Simulation summary

Compound  Symmetry  Functional  Result
RbErS2  R-3m  r2SCAN+rVV10  S quadrupolar coupling constant CQ (absolute value) 0.291 MHz; highest pure quadrupole resonance frequency of sulfur 0.145 MHz
MnPuRuSi2  I-4m2, tetragonal  r²SCAN  Ru quadrupolar coupling constant CQ (absolute value) 24.6 MHz; highest pure quadrupole resonance frequency of ruthenium 7.34 MHz; electric field gradient (EFG) Vzz at silicon nuclei 2.15 ×10²¹ V/m²; asymmetry parameter of the electric field gradient at Si 0.10